First-principles data

MgCrO<sub>4</sub> (magnesium chromate) (Cmcm, orthorhombic) | r²SCAN+U | crystal density 3.22 g cm⁻³
Ag3 F8 (P-1, triclinic) | r2SCAN | crystal density 4.74 g cm⁻³ | cohesive energy (E<sub>coh</sub>) 2.63 eV/atom
LiReMn2H6 (Fm-3m) | r2SCAN | crystal density 6.44 g cm⁻³ | cohesive energy (E<sub>coh</sub>) 3.05 eV/atom
MnSe (P4/nmm) | r²SCAN+rVV10 | crystal density 4.80 g cm⁻³ | formation energy ΔE<sub>cp</sub> relative to the most competing phases 54 meV/atom | cohesive energy (E<sub>coh</sub>) 3.96 eV/atom [lab value: MnSe (cubic, Fm-3m): density = 5.45 g/cm³ (298 K); MnSe (α, Fm-3m): cohesive energy = 3.615 eV per atom (298 K, mass spectrometry)]
Ba1 Mo1 Nb1 O6 Sr1 (F-43m, cubic) | r2SCAN | crystal density 6.31 g cm⁻³ | cohesive energy (E<sub>coh</sub>) 6.21 eV/atom | Fermi-level density of states 0.068 per eV per atom
F6 K2 Mg1 Ni1 (P4/mmm, tetragonal) | r²SCAN+rVV10 | crystal density 3.64 g cm⁻³ | formation energy ΔE<sub>cp</sub> relative to the most competing phases 1 meV/atom | cohesive energy (E<sub>coh</sub>) 4.54 eV/atom
Er2Si2O7 (P21/c) | HSE06 | crystal density 6.01 g cm⁻³ | formation energy ΔE<sub>cp</sub> relative to the most competing phases -19 meV/atom [lab value: density = 5.98 g/cm³ (X-ray density)]
Cu3 K1 Te2 (C2/m, monoclinic) | r2SCAN | crystal density 5.74 g cm⁻³ | formation energy ΔE<sub>cp</sub> relative to the most competing phases 22 meV/atom | cohesive energy (E<sub>coh</sub>) 3.24 eV/atom